UKRb2Br6 [C2/m] was studied in r2SCAN+U, where its formation energy from the elements equals -1.9 eV/atom.

AlGa2Ca4 [R-3m] was studied in r2SCAN, where its nearest-neighbour Ca–Ga distance equals 3.11 Å and its nearest-neighbour Ca–Al distance equals 3.18 Å.

Within r2SCAN+rVV10, Bi2Sr3BaO [I4mm] is found to have a computed band gap E_g of 1.0 eV.

Within r2SCAN with HSE06 band edges, a Zr interstitial in ZrCa2O4 [Pbam] (in the growth limit that most favours this defect) (remark: further charges may be stable) is found to have a formation energy (charge +2, Fermi level at VBM) of -2.79 eV, a formation energy (charge +1, Fermi level at VBM) of 1.48 eV and a formation energy (charge 0, Fermi level at VBM) of 6.32 eV.

Ti on Si's site in Ba2TiSi2O8 [P4bm] (in the growth that favours it most) was studied in r2SCAN with HSE06 band edges (remark: further charges may be stable), where its formation energy (charge +2, Fermi level at VBM) equals -0.46 eV, its formation energy (charge +1, Fermi level at VBM) equals -0.13 eV, its formation energy (charge 0, Fermi level at VBM) equals 0.86 eV, its formation energy (charge -1, Fermi level at VBM) equals 6.00 eV and its formation energy (charge -2, Fermi level at VBM) equals 11.87 eV.

FeAg2GeSe4 [Pmn21] (calculated at 300 K) was studied in r2SCAN, where its wavenumber below which modes carry 50% of the heat in a polycrystal with 100 nm grains equals 27 1/cm and its wavenumber below which modes carry 90% of the heat in a polycrystal with 100 nm grains equals 92 1/cm.

CsPu2Cl7 [Cmmm] was studied in r2SCAN+rVV10, where its atomic volume equals 33 Å³/atom.

sodium zinc orthosilicate [Pc] was studied in r2SCAN, where its average on-site force constant of Na equals 67 N/m, its average on-site force constant of Zn equals 192 N/m, its average on-site force constant of Si equals 720 N/m and its average on-site force constant of O equals 279 N/m.

Within r2SCAN+SOC, the (010) surface of Pd2Cu3Ga8 [Cmmm] (18.4 Å film) (remark: doubtful) is found to have a work function of 4.4 eV.

Ru5GaAl6 [Immm] was studied in r2SCAN, where its 4d orbital population per Ru atom (occupied states) equals 7.7, its occupied Ru 4d band center relative to the Fermi level equals -2.52 eV, its 4s orbital population per Ga atom (occupied states) equals 1.0, its occupied Ga 4s band center relative to the Fermi level equals -7.48 eV, its 4p orbital population per Ga atom (occupied states) equals 2.2 and its occupied Ga 4p band center relative to the Fermi level equals -4.72 eV.

Al2Cu2Se3S [C2] was studied in r2SCAN, where its highest polar longitudinal optical phonon frequency equals 448 1/cm.

RhCaAs2 [Cmcm] was studied in r2SCAN+rVV10, from the Fermi surface, where its ⟨ħω_p⟩ equals 3.97 eV.

Within r2SCAN, CoPt3Sb8 [R-3] is found to have a mean Bader basin volume V_Bader of Co of 13.9 Å3, a mean Bader basin volume V_Bader of Pt of 22.7 Å3 and a mean Bader basin volume V_Bader of Sb of 23.1 Å3.

VPbO3 [Pnma] (constrained to the CaVO3 lattice) was studied in PET-OMAD-S (machine-learned potential), where its polycrystalline shear modulus in the Voigt-Reuss-Hill approximation equals 115.2 GPa, its E_Hill equals 304.1 GPa, its Hill-averaged Poisson ratio equals 0.320, its polycrystalline longitudinal sound velocity equals 6.684 km/s, its transverse sound velocity v_t of the polycrystalline aggregate equals 3.438 km/s and its Debye characteristic temperature from elastic data equals 524.5 K.

Within r2SCAN+rVV10, InAg3Sr2Sb4 [P-4m2] is found to have a plasma frequency ω_p of 4.70 eV, an rms Fermi velocity ⟨v_F²⟩^(1/2) of 11.1 ×10⁵ m/s, a λ × ρ_0 of 25.5 ×10⁻¹⁶ Ω m², a minimum plasma energy ħω_p of 0.52 eV, an ω_p,max of 5.75 eV and an electrical resistivity times electron mean free path (ρ·λ) for transport along the best axis of 17.1 ×10⁻¹⁶ Ω m².

A H interstitial in zinc rhodium oxide [Fd-3m] was studied in r2SCAN with HSE06 band edges, where its ZPL energy for hole capture by the 0 charge state equals 1.93 eV, its E_rel (h⁺ capture at q = 0) equals 0.49 eV, its avg. phonon energy (h⁺ capture at q = 0) equals 48 meV, its lower bound on the electron–phonon coupling strength (Huang–Rhys S) for hole capture at defect charge 0 equals 10.3, its classical barrier ΔE_b for non-radiative hole capture in the 0 charge state equals 1.06 eV and its emission peak energy for radiative hole capture in charge state 0 equals 1.44 eV.

Within r2SCAN with spin–orbit coupling, holes in InBi3O7 [C2221] (remark: The undoped crystal's own electrons and holes change the coefficient by 10 μV/K or more up to 10¹⁹ per cm³ at 300 K, up to 10²⁰ at 600 K and up to 10²¹ at 900 K, and the second set's often at heavier doping and lower temperature too. Those values, of which some even have their sign reversed, hang on the gap, and on giving electrons and holes the same relaxation time. r2SCAN usually makes a gap too narrow. HSE06 gives these bands a gap of 0.39 eV) is found to have a S (600 K, doping 1e+18 cm⁻³) of -37 μV/K, a S (600 K, doping 1e+19 cm⁻³) of -25 μV/K, a S (600 K, doping 1e+20 cm⁻³) of 95 μV/K and a S (600 K, doping 1e+21 cm⁻³) of 188 μV/K.

Within r2SCAN+rVV10, the (110) surface plane of Ag2GeTe2Se [Cmc21] (top layer GeTeSe, then Ag, from the bulk band edges) is found to have a surface ionisation energy of 5.2 eV.

sulvanite copper niobium sulfide was studied in r2SCAN, where its formation energy from the elements equals -0.7 eV/atom.

Within LDA, orthorhombic nickel germanide [Pnma] is found to have a computed band gap E_g of 0.0 eV.

Within r2SCAN+rVV10 shifted to the HSE06 gap, CuCaNa2Br5 [Cmc21] is found to have a direct absorption edge (α = 1 μm⁻¹) of 3.88 eV, a computed optical absorption onset relative to E_g of 0.24 eV, a direct absorption edge (α = 10 μm⁻¹) of 5.30 eV, a linear absorption coefficient (direct transitions, 589 nm) of 0.00 per μm and a limiting efficiency of a 0.5-micrometre-thick solar cell based on the direct absorption spectrum of 0.4 %.

The (110) surface plane of zincblende aluminum nitride (top layer AlN, then AlN) was studied in r2SCAN, where its change in distance of the outermost Al atoms from the slab midplane on relaxation equals -0.20 Å and its change in distance of the outermost N atoms from the slab midplane on relaxation equals -0.02 Å.

SbAlPAs [Cc] was studied in LDA, where its atomic volume equals 22 Å³/atom.

Ag4TeS5 [I4/m] was studied in r2SCAN, where its computed band gap E_g equals 0.0 eV.